First-principles data

Formula  Space group  Method  Result
NiAl₂  Fm3̄m, no. 225  BEEF-vdW  cell volume V 184.6 Å³; number of formula units Z 4
Y₂ScInN₄  R3̄m, no. 166  PET-OMat-S (machine-learned potential)  conventional cell volume (hexagonal axes) 323.5 Å³; number of formula units Z 3